Simulation summary

With r2SCAN+rVV10 shifted to the HSE06 gap, we obtain for S3SnTl4 (P4/ncc) a theoretical onset energy in excess of the band gap Eg of 0.68 eV, an energy at which direct absorption first reaches 10 per micrometre of 1.89 eV, an α_direct at λ = 589 nm of 11 per μm and an ideal solar cell efficiency η (thickness L = 0.5 μm, direct absorption) of 15.6 %.
Calculations on Ru2Sc7Te2 (Imm2) with DFT (r2SCAN) yield a bulk modulus K of 80 GPa.
Calculations on Li4VO4F (Cc) with hybrid DFT (HSE06) yield a theoretical minimum vertical gap between the valence and conduction bands of 5.82 eV and a theoretical band gap including spin-orbit coupling of 5.73 eV.
With DFT (r2SCAN), we obtain for MgO6Sc2Sn (R-3) a formation energy from the elements of -2.98 eV atom⁻¹.
With vdW-DF-cx, we obtain for TbInO3 (P63cm) an a-axis length of 6.305 Å and a unit-cell parameter c of 12.276 Å. As measured, it has a = 6.319, c = 12.295 Å (hexagonal YMnO3 type).
With r2SCAN+D3(BJ), we obtain for HHfIO (R-3m) a formation energy from the elements of -1.85 eV atom⁻¹.
With r2SCAN on a learned potential's paths, we obtain for O migration by the vacancy mechanism in Ba2HfO4 (Pbam) (charge: -2, path: the easiest) a diffusion energy barrier of 0.33 eV.
Calculations on a (100) surface slab of In5Nb2 (thickness: approx. 10 Å) with mBEEF yield a density of electronic states g(E) within roughly 0.2 eV on either side of the Fermi level of 0.815 states/eV per atom.
Calculations on Ga2MoO6 (Pbcn) with r2SCAN+rVV10 yield a volume per atom of 10.3 Å³/atom.
Calculations on Co2FeAl (Fm-3m) (-3% biaxial strain in the (001) plane, other dimensions held) with SevenNet-0 (machine-learned potential) yield a lowest Γ-point phonon frequency excluding acoustic modes (imaginary reported as negative) of 186.7 1/cm.
With r2SCAN+rVV10, we obtain for CuIn2Se4 (C2/m) a normalized first moment of the occupied Se 4p projected density of states about EF of -3.08 eV.
With DFT (r2SCAN), we obtain for Pt2Si2Th (P4/nmm) a 450 nm reflectance of 44 %, a 550 nm reflectance of 48 %, a 633 nm reflectance of 49 % and a 650 nm reflectance of 48 %.
Calculations on LaPdSn3 (I4mm) with DFT (r2SCAN) yield a real relative permittivity (n² − k²) at 633 nm of -3.4 and an imaginary part of the dielectric function at 633 nm of 26.
Calculations on Br6CuRb2Sc (Fm-3m) with r2SCAN+rVV10 yield a formation energy from the elements of -1.65 eV atom⁻¹.
Calculations on C5H9EuN2O8 (C2221) with r2SCAN+rVV10 yield a formation energy from the elements of -1.02 eV atom⁻¹.
Calculations on Ca3Ga3PdSi2 (P-62m) with DFT (r2SCAN) yield a magnitude of the Pd quadrupole coupling constant of 8.16 MHz, a highest Pd NQR frequency of 2.45 MHz, a Vzz(Ga) of -5.88 ×10²¹ V/m², an asymmetry parameter of the electric field gradient at Ga of 0.07, a magnitude of the Ga quadrupole coupling constant of 24.3 MHz and a highest Ga NQR frequency of 12.2 MHz.